Computed values

Formula  Symmetry  Method  Unit cell volume (10 atoms) [Å³]
tetragonal TaNi₄Al₅  P4/mmm  PET-OMat-S (machine-learned potential)  129.5